DFT results

At the HSE06 level, NbPd6Cu (Amm2, no. 38) ((010) biaxial strain, ε = +3%) shows a volume of 15.4 Å³/atom.

According to r²SCAN, Sc6Mn2Ag (Immm, no. 71) has a volume of 21.3 Å³/atom.

At the r2SCAN+D4 level, GaBP2 (R3m, no. 160) (+3% [1-100] uniaxial strain) shows a volume of 16.0 Å³/atom.

At the r2SCAN+rVV10 level, Ta4Os (I4/m, no. 87) shows a volume of 16.9 Å³/atom.